First-principles data

When Ca3Pt7Si4 (C2/m) is calculated with r²SCAN, the middle principal plasma frequency normalised by the highest is 0.98, the fraction of incident solar radiation absorbed by a flat surface is 45 %, the visible light transmission (VLT) at 10 nm film thickness is 29 %, the Q_LSP (−ε′/ε″) at 633 nm is 0.05, the power reflection coefficient at 633 nm is 52 % and the variation of reflectance R with polarisation at 633 nm is 4 points.

We ran r²SCAN on Co4FeGa (C2/m) and found that its middle principal plasma frequency normalised by the highest is 0.99, its fraction of incident solar radiation absorbed by a flat surface is 35 %, its visible light transmission (VLT) at 200 nm film thickness is 0.00 %, its Q_LSP (−ε′/ε″) at 555 nm is 0.24, its power reflection coefficient at 555 nm is 54 % and its variation of reflectance R with polarisation at 555 nm is 3 points.